First-principles data

crystal, symmetry, functional, result
K2MoBr6, R-3, rVV10, volume of the unit cell (hexagonal axes) 826.2 Å³; number of formula units Z 3
SrCa3Zn2W2O12, P1, DFT (LDA), volume of the conventional unit cell 229.6 Å³; number of atoms in the cell 20; volume per atom 11.48 Å³
Sc2GaO4, C2/m, DFT (r2SCAN), cell volume 337.1 Å³; number of atoms in the cell 28
SiC, Imm2, DFT (PBEsol), unit cell volume 211.2 Å³; number of atoms in the cell 20
Ca3SeTe2, P-3m1, DFT (r2SCAN), cell volume (Z = 1) 182.3 Å³; volume per atom 30.39 Å³
CsAlSiO4, P63, SevenNet-l3i5 (machine-learned potential), cell volume (14 atoms) 232.5 Å³
NbRh2Cu3Al2, P3m1, DFT (r2SCAN), volume of the conventional unit cell (Z = 1) 115.3 Å³; volume per atom 14.41 Å³
Zn5S3Se2, Cm, Stillinger-Weber (force field), cell volume 423.8 Å³; number of formula units Z 2